Computed values

## rhombohedral Mn2CrVSe6 (#146)
r2SCAN results
remark: metallic, and in good metals electrons carry most of the heat
bulk over shear modulus: 2.31
longitudinal sound speed: 4.69 km/s
transverse sound speed: 2.46 km/s
mean sound speed: 2.75 km/s
Debye temperature: 299 K
minimum lattice thermal conductivity: 0.71 W/(m K)

## Sc3C2 (R-3m)
LDA results
remark: doubtful: it includes the strain energy of another functional's geometry
energy of formation: -0.47 eV per atom

## trigonal LiInRuH6 (#149)
TASK results
theoretical band gap: 2.76 eV

## cubic SrOs4Sb12 (#204)
r2SCAN results
elastic constant (C11): 204 GPa
elastic constant (C12): 57.6 GPa
elastic constant (C44): 41.6 GPa

## tetragonal Rb2CaBr4 (#139)
PET-OMat-S (machine-learned potential) results
bulk modulus: 15 GPa

## CaSO3 (P21/c)
r2SCAN results
bulk over shear modulus: 1.88
longitudinal sound speed: 6.25 km/s
transverse sound speed: 3.48 km/s
mean sound speed: 3.88 km/s
Debye temperature: 490 K
minimum lattice thermal conductivity: 1.3 W/(m K)

## cubic Ba2BiTaO6
r2SCAN results
distance to the next valence band: 1.74 eV

## tetragonal Fe2RuRh9 (#123)
r2SCAN results
states at the Fermi level: 0.91 per eV per atom

## orthorhombic Sr2ZrO4 (#61)
r2SCAN results
volume: 15.4 Å³ per atom

## BaGeSiS4 (P21/m)
r²SCAN+rVV10 results
shear modulus: 14.4 GPa
Young's modulus: 37.3 GPa
Poisson ratio: 0.29
density: 3.42 g/cm³
hydrostatic bulk modulus: 28.1 GPa
universal anisotropy index: 3.8

## K2LiTiAs2 (Ibam), at 600 K
r²SCAN+rVV10 results
frequency below which heat is carried in 100 nm grains (50%): 59 cm-1
frequency below which heat is carried in 100 nm grains (90%): 134 cm-1

## orthorhombic V5Al (#65)
r2SCAN results
shear modulus: 75.8 GPa
Young's modulus: 194 GPa
Poisson ratio: 0.28
density: 5.59 g/cm³
hydrostatic bulk modulus: 144 GPa
universal anisotropy index: 0.22

## hexagonal MgW2CN2 (#194)
r2SCAN results
bulk modulus: 314 GPa

## TiV2Co9 (P4/mmm)
r2SCAN results
volume: 11.1 Å³ per atom

## rhombohedral Li7NpO6 (#146)
r2SCAN results
energy above hull: 35 meV/atom
cohesive energy: 4.69 eV/atom
density: 4.50 g/cm³
formation energy with spin-orbit coupling: -2.360 eV/atom

## orthorhombic MgNi2O3(O2) (#63)
r2SCAN results
theoretical band gap: 0.00 eV

## hexagonal Mg4Ru2GeSi (#187)
r2SCAN results
volume: 17.1 Å³ per atom

## tetragonal Ni7GaAs2 (#139), (001)-plane biaxial strain: +2%
r2SCAN results
density of states within about 0.2 eV of the Fermi level: 0.533 states/eV per atom
energy relative to the unstrained cell: 4.418 meV/atom
mean in-plane stress, positive in tension: 2.428 GPa

## orthorhombic InAl2P3 (#44)
r²SCANh results
energy of formation: -0.64 eV per atom

## trigonal Ti6O(10-11) on B2 TbMg(110)
r²SCAN+rVV10 results
work of separation: 2.62 J/m²
shortest distance across: 2.71 Å
contact potential: -0.15 eV

## cubic Ba2PdZrO6 (#225)
r2SCAN results
highest phonon frequency: 758 cm-1
mean phonon frequency: 307 cm-1
Debye temperature of the mean phonon frequency: 590 K
widest phonon gap: 102 cm-1
zero point energy: 57.2 meV/atom
isochoric specific heat at 298 K: 0.357 J/(g K)

## triclinic C8H6O2N2S4 (#2)
r²SCAN+rVV10 results
mean Bader charge (C): 0.40 e
mean Bader charge (H): 0.08 e
mean Bader charge (O): -1.19 e
mean Bader charge (N): -1.29 e
mean Bader charge (S): 0.31 e

## FeCuZn (Pbcm)
r2SCAN results
mean Bader basin volume (Fe): 12.2 Å³
mean Bader basin volume (Cu): 12.2 Å³
mean Bader basin volume (Zn): 12.3 Å³

## Sc6IrGe2 (P-62m)
r2SCAN results
states at Fermi level with spin-orbit coupling: 0.68 per eV per atom

## tetragonal magnesium germanium diphosphide (MgGeP2) (#122), antisite Ge on the Mg sublattice
r²SCAN with HSE06 band edges results
emission width at 300 K (electron capture at charge +2): 0.29 eV

## Au3Cu/Si(001)
r2SCAN results
interface energy: 0.38 J/m²

## triclinic ordered TiTa0.5Nb1.5 (#2), (001) surface, 13.8-Å-thick slab
r2SCAN results
surface energy: 2.25 J/m²

## Ag2CuIn (Pmmm)
BEEF-vdW results
volume: 18.2 Å³ per atom

## tetragonal La2MgPt3Si4 (#115)
r2SCAN results
permittivity at 633 nm (ε1): 3.2
permittivity at 633 nm (ε2): 14

## shirokshinite (KNaMg2Si4O10F2), temp. 600 K
r2SCAN results
frequency below which heat is carried (50%): 161 cm-1
frequency below which heat is carried (90%): 444 cm-1

## monoclinic AgAuS4 (#13), (010) surface, Ag-terminated, with 2 S beneath, from the bulk band edges
r2SCAN results
surface electron affinity: 4.41 eV

## MnNi7 (Fm-3m)
r²SCAN+DMFT at 600 K with a fixed double counting, paramagnetic, with an assumed rate for phonons results
resistivity at 600 K by DMFT: 37 μΩ cm